Calculated properties

SOGGA gives As2Ba2Mg2O (I4/mmm) a lowest q = 0 optical phonon frequency ν_opt (minus sign if imaginary) of 69.85 cm^-1. PBEsol gives PdSbV (F-43m) (at 2.5 gigapascals) a lowest q = 0 optical phonon frequency ν_opt (minus sign if imaginary) of 174.1 cm^-1. PET-MAD-S 1.6 (machine-learned potential) gives Al5BiP3Sb (R3m) (sheared by +3.6% between the [1-100] and [0001] axes) a lowest q = 0 optical phonon frequency ν_opt (minus sign if imaginary) of 33.64 cm^-1. PBEsol gives CuHfMoZr (P4mm) a lowest q = 0 optical phonon frequency ν_opt (minus sign if imaginary) of 92.69 cm^-1, a phonon-limited basal-plane resistivity at room temperature of 26.07 uOhm cm, a phonon contribution to the c-axis resistivity at room temperature of 26.84 uOhm cm, an e-ph coupling constant of 0.570 and an electronic mean free path at room temperature of 4.090 nm.